| compound | space group | functional | result |
|---|---|---|---|
| Ga4PbSi | R3m, #160 | MACE-MPA-0 (machine-learned potential) | unit cell volume (hexagonal axes, 18 atoms) 396.1 Å³ |
| Co2P | Fm-3m, #225 | DFT-PBEsol | unit cell volume 132.3 Å³; number of formula units Z 4 |